DFT results

| Crystal | Space group | Case | Method | Result |
|---|---|---|---|---|
| Fe2Rb4S5(01-1) slab | P-1, no. 2 | Rb termination above 2 Rb | r²SCAN+rVV10 | Fe magnetic moment (topmost sites, within atomic spheres) 3.39 μ_B |
| ScZrFe4 | F-43m | - | r2SCAN meta-GGA | ratio of absorption cross-section to particle volume for a small sphere suspended in water at wavelengths of 400 to 700 nm 14 μm²/μm³; ratio of absorption cross-section to particle volume for a small sphere suspended in water at wavelengths of 700 to 1350 nm 3.9 μm²/μm³ |
| magnesium tin nitride | Cm, no. 8 | - | DFT (PBEsol) | G_VRH 58.09 GPa; isotropic Young's modulus in the Voigt–Reuss–Hill (VRH) scheme 151.0 GPa; Poisson's ratio (Hill) 0.300; speed of sound (longitudinal, polycrystalline) 6.328 km/s; transverse sound velocity vt of the polycrystalline aggregate 3.384 km/s |
| AgF30Fe9Ni | P-1, no. 2 | - | r²SCAN+U | largest atom-resolved magnetic moment 4.08 μ_B; saturation magnetization 0.06 T; magnetic energy difference ΔE = E_other − EFM (lowest-energy other order) -108 meV per magnetic atom |
| Fe5Na3O9 | C2/c, no. 15 | - | HSE06 hybrid DFT | largest absolute integrated magnetization in any Fe atomic sphere 4.03 μ_B; largest absolute integrated magnetization in any O atomic sphere 0.12 μ_B |
| SbTaTi | I4/mmm, no. 139 | [001]–[110] shear strain: +1.8% | DFT (PBEsol) | minimum optical phonon frequency ω_min at the Γ point (imaginary modes negative) 95.44 cm^-1 |
| HfFe4Zn | F-43m | - | v2-sregTM | net magnetization 1.0 μB per atom |
| BCl20Cs3Zr7 | R-3c, no. 167 | - | r²SCAN+rVV10 | G 15.7 GPa; Young's modulus of elasticity 38.5 GPa; negative ratio of transverse to axial strain 0.22; D_calc 3.64 g/cm3; hydrostatic bulk modulus 23.1 GPa; universal elastic anisotropy index 0.24 |